{"formula": "CN2OSr2", "sg": "No. 166", "xc": "hybrid DFT (HSE06)", "theoretical band gap [eV]": 4.91}
{"formula": "MgTe", "sg": "No. 166", "xc": "r²SCAN+D3(BJ)", "frequency of the lowest Γ-point optical mode (negative values denote imaginary frequencies) [1/cm]": 63.84}
{"formula": "Cl4HgK2", "sg": "No. 12", "case": "(010) facet, slab thickness = 6.2 Å", "xc": "TASK", "surface electron affinity (EA) [eV]": 2.76}
{"formula": "Al3NiSr", "sg": "No. 62", "xc": "DFT (r2SCAN)", "L*": 77, "CIE a*": 4, "CIELAB b*": -2, "chroma (C*ab)": 4}
{"formula": "CrS6Tl3Y2", "sg": "No. 12", "xc": "DFT (r2SCAN)", "energy above the hull (EAH) [meV per atom]": 51, "cohesive energy Ec [eV/atom]": 4.37, "mass density [g/cc]": 5.88, "ΔHf (incl. SOC) [eV/atom]": -1.353}
{"formula": "MoRhTi2", "sg": "No. 225", "xc": "MS-PBEl", "DOS within ~0.4 eV of EF [states/eV per atom]": 0.804}
{"formula": "MoPt2Si3", "sg": "No. 26", "xc": "DFT (r2SCAN)", "density of states at the Fermi level with spin-orbit coupling [per eV per atom]": 0.19}
{"formula": "InCrBr3", "sg": "P21/c", "xc": "r²SCAN+U+rVV10", "bulk-to-shear modulus ratio": 1.90, "longitudinal elastic wave velocity (vl) [km/s]": 2.63, "transverse speed of sound [km/s]": 1.46, "mean acoustic wave velocity [km/s]": 1.63, "Debye temperature TD [K]": 159, "minimum phonon thermal conductivity [W m-1 K-1]": 0.33}
{"formula": "O24P6Ti3V2W", "sg": "No. 146", "xc": "r²SCAN+U", "C15 [GPa]": -1.9}
{"formula": "HfNiRh2", "sg": "No. 123", "xc": "DFT (r2SCAN)", "shear modulus of elasticity [GPa]": 103, "elastic modulus [GPa]": 266}
{"formula": "Ba5Nb2RbTe10", "sg": "No. 97", "case": "double counting: fixed, bands: pbesol, kelvin: 600", "xc": "PBEsol+DMFT at 600 K with a fixed double counting", "magnetic-ion contribution to the states at the poorer edge of the DMFT gap (0 if there is no gap or a wide band sets it) [%]": 0.00}
{"formula": "BNi4Yb", "sg": "No. 191", "xc": "DFT (r2SCAN)", "occupation n_5d per Yb atom": 2.3, "centroid of the occupied Yb 5d PDOS (EF = 0) [eV]": -3.31, "occupation n_4f per Yb atom": 13.5, "centroid of the occupied Yb 4f PDOS (EF = 0) [eV]": -0.88, "occupation n_3d per Ni atom": 8.8, "centroid of the occupied Ni 3d PDOS (EF = 0) [eV]": -1.99}
{"formula": "Cl3Tc", "sg": "No. 12", "xc": "hybrid DFT (HSE06)", "theoretical energy band gap of an isolated layer [eV]": 1.09}
{"formula": "V3Si/O-terminated diamond(111) metal-semiconductor junction", "xc": "DFT (r2SCAN)", "interfacial energy γ [J m-2]": -4.51}
{"formula": "Nd5S2Se2", "sg": "No. 166", "xc": "DFT (r2SCAN)", "bulk modulus B [GPa]": 68}
{"formula": "MgPtRh", "sg": "No. 74", "xc": "DFT (r2SCAN)", "ωp [eV]": 5.00, "r.m.s. Fermi speed [×10⁵ m/s]": 5.69, "ρ0 × λ [×10⁻¹⁶ Ω m²]": 12.2, "plasma frequency along the direction where it is lowest [eV]": 4.88, "maximum plasma energy ħω_p [eV]": 5.10, "figure of merit ρλ along the optimal transport axis [×10⁻¹⁶ Ω m²]": 11.8}